According to r²SCAN, ordered In₀.₁₂₅Ga₀.₈₇₅As (space group No. 216) has a ⟨ε_static⟩ of 14.1, an average polar optical phonon (POP) energy of 34 meV and a mean phonon frequency of 22 meV.
At the r²SCAN level, BaCaGa4O8 (space group Imm2) shows a ⟨ε_static⟩ of 11.3, an average polar optical phonon (POP) energy of 49 meV and a mean phonon frequency of 43 meV.